Calculated properties

Formula, Space group, System, Theory, Lowest optical-branch frequency at the BZ center (negative for an imaginary mode) [cm^-1]
Nb4Mo, I4/m, -1% biaxial strain in the (001) plane, r²SCAN, 161.7